Computed values

Cd$_5$STe$_4$ (space group No. 119) by MACE-MPA-0 (machine-learned potential) → unit-cell volume 687.6 Å³, number of formula units Z 2, volume per atom 34.38 Å³
Ni$_3$V$_2$O$_8$ (nickel orthovanadate) (space group No. 64) by r2SCAN+U → unit-cell volume 555.9 Å³, number of formula units Z 4
TiSiC$_2$ (space group No. 156) by r2SCAN meta-GGA → unit-cell volume (4 atoms) 46.67 Å³
Ca$_3$Ag (space group No. 62) by r2SCAN meta-GGA → unit-cell volume (Z = 4) 550.1 Å³